First-principles data

[r²SCAN] LaCu1.5Rh0.5Si2 (I4/mmm), substitutionally disordered alloy: mean nearest neighbour distances (Cu–Si) = 2.43 Å, mean nearest neighbour distances (Rh–Si) = 2.42 Å
[GGA-PBEsol] Sc3AuO (I4/mcm), neutral O vacancy, 30-atom cell: density of states within about 0.4 eV of the Fermi level = 0.536 states/eV per atom
[r²SCAN] Sr2WN3 (P-1): elastic constant (C24) = -1.6 GPa, elastic constant (C25) = -1.7 GPa, elastic constant (C26) = 4.3 GPa, elastic constant (C34) = 14.1 GPa, elastic constant (C35) = 4.4 GPa, elastic constant (C36) = 2.7 GPa
[r2SCAN+rVV10] non-crystalline (La2O3)0.361(HfO2)0.313(ZrO2)0.231(SiO2)0.095 (remark: a learned potential made the glass): harmonic heat capacity (500 K) = 0.388 J/(g K), harmonic heat capacity (600 K) = 0.399 J/(g K)
[GGA-PBEsol] SrZn2F6 (C2/m), -1.2% biaxial strain in the (001) plane: volume = 14 Å³/atom
[HSE06 + SOC] CuGaTeSe (I212121), holes: Seebeck coefficient at 600 K (doping 1e+18 per cm³) = 553 μV/K, Seebeck coefficient at 600 K (doping 1e+19 per cm³) = 358 μV/K, Seebeck coefficient at 600 K (doping 1e+20 per cm³) = 184 μV/K, Seebeck coefficient at 600 K (doping 1e+21 per cm³) = 78 μV/K
[r²SCAN] Ba2RhAgIn6 (P-3m1): wavelength (dip in reflectance) = 550 nm, reflectance (dip in reflectance) = 47 %
[r²SCAN] Pd2HfSn (P4/mmm): calculated band gap with spin-orbit coupling = 0.00 eV
[r²SCAN] Fe3Co (Cmcm): unscreened plasma energy of free electrons = 6.13 eV, least unscreened plasma energy over polarisations = 5.95 eV, lowest plasmon = 7.06 eV, plasmonic quality −ε1/ε2 at 633 nm = 0.07, sunlight absorbed by an opaque piece = 38 %, daylight through a 10 nm film = 23 %
[r2SCAN+rVV10] C4H10N2 (P21/c): energy above hull = 122 meV/atom, cohesive energy = 4.13 eV/atom, density = 1.22 g/cm³
[r2SCAN+U+rVV10] 2H delafossite YCuO2: density = 5.03 g/cm³, energy above competing phases = 25 meV/atom
[AM05] InSbO2 (R-3m): density of states within about 0.2 eV of the Fermi level = 0.158 states/eV per atom, mean Fermi velocity = 12.13 10⁵ m/s
[r²SCAN] Cu8Ag(411) slab (I4/mmm): surface energy = 1.6 J/m2
[r²SCAN] LaOSe (I4/mmm): nearest neighbours (Se–Se) = 2.37 Å, nearest neighbours (La–O) = 2.40 Å
[r²SCAN] AgBiS2 (R-3m): electronic permittivity = 14.6, ionic permittivity = 73.6, refractive index = 3.83, birefringence = 0.474, reflectance below the gap = 0.343, electronic polarisability = 17.4 Å³ per formula unit
[r2SCAN+rVV10] Sr6Bi2NSe (P21/c): states at Fermi level with spin-orbit coupling = 0.49 per eV per atom
[r²SCAN] CrMnNi4Sn2 (R-3m): plasma frequency = 4.62 eV, rms Fermi velocity = 4.45 ×10⁵ m/s, resistivity times mean free path = 11.4 ×10⁻¹⁶ Ω m², lowest plasma frequency = 4.01 eV, highest plasma frequency = 4.89 eV, resistivity times mean free path along best axis = 10.3 ×10⁻¹⁶ Ω m²
[r²SCAN] Ca2Pt2InSn3 (Cm): energy of formation = -0.8 eV/atom
[HSE] Ca3WO6 (P21/c), Gd on Ca's site, site 4e at 0.23 0.06 0.74 (remark: further charges may be stable): zero phonon line (hole capture at charge 0) = 4.21 eV, relaxation energy (hole capture at charge 0) = 1.07 eV, mean phonon energy (hole capture at charge 0) = 83 meV, lower bound on the Huang Rhys factor (hole capture at charge 0) = 12.9, classical barrier to nonradiative capture (hole capture at charge 0) = 2.29 eV, emission peak if radiative (hole capture at charge 0) = 3.14 eV
[r2SCAN+rVV10] PtSeO3 (C2/m): mean electron mass = 1.20 m_e
[r2SCAN+rVV10 with HSE06 band edges] Fm-3m CaS(100)/Fm-3m K2Te(110) stack: valence offset (film less substrate) = -0.523 eV, conduction offset (film less substrate) = 0.0915 eV
[r2SCAN+rVV10] K2PaNp2S6 (C2/m): energy above hull = 34 meV/atom, cohesive energy = 5.28 eV/atom, density = 5.05 g/cm³, formation energy with spin-orbit coupling = -1.887 eV/atom
[GGA-PBEsol] Cs4SnPb3Sb4 (P3m1): calculated band gap = 0.4 eV
[r2SCAN with HSE06 band edges] Ba2B4Se13 (P21/c), vacancy on the barium sublattice, Wyckoff site 4e at 0.1, 0.1, 0.22, growth conditions giving the lowest defect formation energy: formation energy with Fermi level in mid gap = 0.27 eV
[r²SCAN] B2 FeCo (Pm-3m), dilute limit of Ti doping (remark: it replaces Fe): heat of solution at saturation = 0.18 eV, change of volume = 3.5 Å³ per solute atom, solute moment = -0.5 μB
[r²SCAN] Co2MoAl (P4/mmm) (remark: metallic, and in good metals electrons carry most of the heat): bulk over shear modulus = 1.41, longitudinal sound speed = 6.40 km/s, transverse sound speed = 3.87 km/s, mean sound speed = 4.28 km/s, Debye temperature = 551 K, minimum lattice thermal conductivity = 1.5 W/(m K)
[r2SCAN with HSE06 band edges] cubic Hf3N4, hydrogen in an interstitial position, at the chemical potential limit most favorable to the defect: formation energy with Fermi level at valence band top (charge +1) = 0.88 eV, formation energy with Fermi level at valence band top (charge 0) = 2.82 eV, formation energy with Fermi level at valence band top (charge -1) = 5.30 eV
[r²SCAN] ThAu2Sn(10-12) slab (P63/mmc): surface energy = 1.0 J/m2
[r2SCAN+SOC] Ti4In9Hg (Pm), well-separated dopants (remark: doubtful: it includes the strain energy of another functional's geometry): interaction energy of the pair (negative for attraction) = 0.023 eV
[GGA-PBEsol] TiTa2NbCo8 (Pmm2), neutral vacancy on the tantalum sublattice (next to 12 Co, 2 Nb and 2 Ta), 24 atoms per supercell: density of states within about 0.4 eV of the Fermi level = 1.414 states/eV per atom, net spin moment of the cell = 0.001 μB, largest spin moment on one atom = 0.000 μB
[r2SCAN+rVV10] CaSn2S5 (Pmmn), nanosheet, layer number N = 1: energy of formation = -0.9 eV/atom
[r²SCAN] Nb5Ru6Ge (Immm), Ru-99 Mossbauer data: mean isomer shift against Ru metal = -0.10 mm/s